Simulation summary

Ta2Ti3CN4 (Cm) by PBEsol => unit cell volume (20 atoms) 203.6 Å³, volume per atom 10.18 Å³
Ba₂O₆PbSn (#225) by LDA => unit cell volume (Z = 4) 574.4 Å³
GaO₆PS (#149) by r2SCAN => unit cell volume 85.81 Å³, number of formula units Z 1, volume per atom 9.535 Å³
In₅N₄P (#119) by MACE-MPA-0 (machine-learned potential) => unit cell volume 357.2 Å³, number of atoms in the cell 20
TiRhIrAl (F-43m) by r2SCAN => unit cell volume (16 atoms) 226.9 Å³
Mg₂Pt₃Ta (#123) by HSE06 => unit cell volume (6 atoms) 94.45 Å³, volume per atom 15.74 Å³
CoN₅Zr₄ (#87) by HSE06 (remark: not the ground state) => unit cell volume 231.2 Å³, number of atoms in the cell 20
GeMn₂Se₅ (#20) by r2SCAN+rVV10 => unit cell volume 771.2 Å³, number of atoms in the cell 32, volume per atom 24.10 Å³
NiPtTa₆ (#200) by r2SCAN => unit cell volume (Z = 1) 134.0 Å³
ordered Cd₃Sb₁.₅As₀.₅ (#166) by MACE-MPA-0 (machine-learned potential) => unit cell volume (hexagonal axes) 922.1 Å³, number of atoms in the cell 30
Al₂Cu (#71) by LDA => unit cell volume 82.90 Å³, number of formula units Z 2
SrCa3N4H2 (P1) by PET-OMat-S (machine-learned potential) => unit cell volume 157.6 Å³, number of atoms in the cell 10, volume per atom 15.76 Å³